orthorhombic RhBa₃ (space group Cmcm, no. 63) by r2SCAN+rVV10 -> total magnetic moment 0.17 μB/formula unit
orthorhombic Mn₅Li₁₁SbO₁₈ (space group Fdd2, no. 43) by r2SCAN+U (remark: the magnetic order is undecided) -> total magnetic moment 15.00 μB/formula unit
VRuAuZn (space group F-43m) by r2SCAN (remark: another spin order may be lower) -> total magnetic moment 1.95 μB/formula unit
CaC2-type KO₂ by HSE06 (remark: in its own antiferromagnetic order) -> total magnetic moment 0.00 μB/formula unit
FeDyO₃ orthoferrite by r2SCANh (remark: in its own antiferromagnetic order; 4f moments left out) -> total magnetic moment 0.00 μB/formula unit
LuCu6O8 (space group Fm-3m) by r2SCAN+U+rVV10 (remark: the magnetic order is undecided) -> total magnetic moment 1.00 μB/formula unit
hexagonal IrSb (space group P6₃/mmc, no. 194) by PBEsol -> total magnetic moment 0.00 μB/formula unit
Tl3Sr2US6 (space group C2/m) by r2SCAN+rVV10 -> total magnetic moment 0.00 μB/formula unit
monoclinic Bi₃AsS₃ (space group P2₁/m, no. 11) by r2SCAN -> total magnetic moment 0.00 μB/formula unit
orthorhombic NbAg₂KS₄ (space group Ama2, no. 40) by HSEsol -> total magnetic moment 0.00 μB/formula unit
rhombohedral Hf₂MoS₆ (space group R3̄, no. 148) by rVV10 (remark: another spin order may be lower) -> total magnetic moment 2.00 μB/formula unit
orthorhombic Al₂₇Cu₉As₁₇PSe₁₈ (space group Pmm2, no. 25) by r2SCANh -> total magnetic moment 0.00 μB/formula unit
orthorhombic TiOCl (space group Pmmn, no. 59) by HSEsol (remark: in its own antiferromagnetic order) -> total magnetic moment 0.00 μB/formula unit
BeZnSnGeP4 (space group I-4) by r2SCAN -> total magnetic moment 0.00 μB/formula unit
monoclinic PbCrCuO₄ (space group C2/m, no. 12) by PBE+U -> total magnetic moment 0.00 μB/formula unit
RaF2 (space group Fm-3m) by PBE0 -> total magnetic moment 0.00 μB/formula unit
triclinic MnY₂C₄ (space group P1̄, no. 2) by r2SCAN -> total magnetic moment 0.00 μB/formula unit
monoclinic BiCaNa₃O₅ (space group C2/m, no. 12) by r2SCAN+rVV10 -> total magnetic moment 0.00 μB/formula unit
triclinic FeNaK₂O₃ (space group P1̄, no. 2) by r2SCAN -> total magnetic moment 0.00 μB/formula unit
cubic Rh₆Fe₂B (space group Fm3̄m, no. 225) by r2SCAN -> total magnetic moment 9.14 μB/formula unit
cubic MgCs₄I₆ (space group Im3̄m, no. 229) by r2SCAN+rVV10 -> total magnetic moment 0.00 μB/formula unit
β-V₂O₅ by r2SCAN+U+rVV10 -> total magnetic moment 0.00 μB/formula unit
cubic Mg₆SbAsN₂ (space group Fm3̄m, no. 225) by r2SCAN -> total magnetic moment 0.00 μB/formula unit
trigonal VSeTe (space group P3m1, no. 156) by mBEEF -> total magnetic moment 1.35 μB/formula unit